First-principles data

We ran vdW-DF-cx on BaFeSi4O10 in P4/ncc and found that its volume of the unit cell is 920.3 Å³ and its number of atoms in the cell is 64. We ran PET-OMAD-S (machine-learned potential) on GeSiO4 in I-4 and found that its volume of the unit cell is 185.6 Å³ and its number of atoms in the cell is 12. When Sc2Rh4Ag2B in I4/mmm, no. 139 is calculated with DFT (PBEsol), the volume of the unit cell is 261.7 Å³, the number of formula units Z is 2 and the volume per atom is 14.54 Å³. When Sc2Rh4O9 in P-3c1, no. 165 is calculated with DFT (r2SCAN), the volume of the unit cell (30 atoms) is 329.4 Å³. When TlInMo2O8 in P-3m1, no. 164 is calculated with hybrid DFT (HSE06), the volume of the unit cell is 228.7 Å³ and the number of formula units Z is 1. When AgSnSb in Ima2, no. 46 is calculated with hybrid DFT (HSE06), the volume of the unit cell (12 atoms) is 288.6 Å³ and the volume per atom is 24.05 Å³. When Al2PSb in R3m is calculated with PET-OMAD-S (machine-learned potential), the volume of the unit cell (hexagonal axes) is 293.8 Å³ and the number of atoms in the cell is 12. When NiZnAl in P42/mmc, no. 131 is calculated with DFT-LDA, the volume of the unit cell (6 atoms) is 84.99 Å³. When K2CoO3 in C2/m, no. 12 is calculated with DFT (r2SCAN), the volume of the unit cell is 421.9 Å³, the number of formula units Z is 4 and the volume per atom is 17.58 Å³. We ran hybrid DFT (HSE06) on RuPt6Ag3 in P3m1, no. 156 and found that its volume of the unit cell is 155.1 Å³, its number of formula units Z is 1 and its volume per atom is 15.51 Å³. We ran DFT (r2SCAN) on NiRh5Zn2B2 in P4/mbm and found that its volume of the unit cell is 242.0 Å³, its number of atoms in the cell is 20 and its volume per atom is 12.10 Å³. We ran BEEF-vdW on PtS (platinum monosulfide) in Fm-3m, no. 225 and found that its volume of the unit cell is 131.3 Å³, its number of atoms in the cell is 8 and its volume per atom is 16.41 Å³. When K2PtBr4 (potassium tetrabromoplatinate) in P4/mmm, no. 123 is calculated with LAK, the volume of the unit cell (7 atoms) is 235.0 Å³ and the volume per atom is 33.57 Å³. When Ga2Se2Te in I41md, no. 109 is calculated with MS2, the volume of the unit cell (20 atoms) is 580.0 Å³ and the volume per atom is 29.00 Å³. When Ca3B2O4F4 in C2 is calculated with r²SCAN+rVV10, the volume of the unit cell is 311.5 Å³ and the number of formula units Z is 2. When NaIrSn4 in I4/mcm is calculated with DFT (r2SCAN), the volume of the unit cell (Z = 4) is 591.4 Å³. When InPbTe2 in R-3m, no. 166 is calculated with DFT (PBE), the volume of the unit cell (hexagonal axes) is 398.2 Å³ and the number of formula units Z is 3. When Sc3AlO6 in Pm, no. 6 is calculated with DFT (PBEsol), the volume of the unit cell (Z = 1) is 114.6 Å³ and the volume per atom is 11.46 Å³. We ran DFT (PBEsol) on Pd3Si in Pnma and found that its volume of the unit cell is 227.0 Å³, its number of atoms in the cell is 16 and its volume per atom is 14.19 Å³. We ran GFN1-xTB (tight binding) on NbWSe4 in P-6m2, no. 187 and found that its volume of the unit cell is 109.9 Å³ and its number of atoms in the cell is 6. We ran HSE06+D3(BJ) on Bi4Te4SO in P2/m and found that its volume of the unit cell (Z = 1) is 274.7 Å³. When YGa4N5 in I4/m, no. 87 is calculated with DFT (r2SCAN), the volume of the unit cell (20 atoms) is 212.3 Å³ and the volume per atom is 10.61 Å³. We ran DFT (PBEsol) on CoCu4Al2 in I4mm and found that its volume of the unit cell (Z = 2) is 172.9 Å³ and its volume per atom is 12.35 Å³. We ran PBE+U on Cs4FeO3 in P-1, no. 2 and found that its volume of the unit cell is 451.2 Å³, its number of formula units Z is 2 and its volume per atom is 28.20 Å³.